K4Ag6BaF24 (I4, No. 79) | DFT (r2SCAN) | cell volume 1220 Å³ | number of atoms in the cell 70
Ba3FeRu2O9 (P63mc, No. 186) | r2SCAN+U | unit-cell volume 401.7 Å³ | number of formula units Z 2 | volume per atom 13.39 Å³
MgZnO2 (C2, No. 5) | rigid-ion Morse (force field) | unit-cell volume 285.2 Å³ | number of formula units Z 6
CdZn2O3 (P63mc, No. 186) | MACE-MPA-0 (machine-learned potential) | unit cell volume 166.0 Å³ | number of formula units Z 2 | volume per atom 13.83 Å³
LiHgI3 (C2/m, No. 12) | r2SCAN+D3(BJ) | unit cell volume 733.4 Å³ | number of formula units Z 4
Mg4Au3Ge (C2/m, No. 12) | PET-OMat-S (machine-learned potential) | unit cell volume 294.2 Å³ | number of formula units Z 2
K2TlLa3Se6 (C2/m) | r2SCAN+rVV10 | cell volume 762.5 Å³ | number of atoms in the cell 24 | volume per atom 31.77 Å³
CuPt2ScO6 (Cm) | DFT (r2SCAN) | cell volume 446.4 Å³ | number of formula units Z 4
Mg4ScO5 (R-3m, No. 166) | DFT (r2SCAN) | volume of the conventional unit cell (hexagonal axes, 60 atoms) 580.2 Å³
Mo3(PO4)4 (P21/c) | r2SCAN+U | volume of the conventional unit cell (Z = 2) 605.8 Å³ | volume per atom 13.17 Å³
barium aluminum tantalate (Ba2AlTaO6) (Fm-3m, No. 225) | OFR2 | cell volume V 501.7 Å³ | number of atoms in the cell 40 | volume per atom 12.54 Å³
KY(TeO3)2 (Pnma) | hybrid DFT (HSE06) | unit cell volume (Z = 4) 729.2 Å³ | volume per atom 18.23 Å³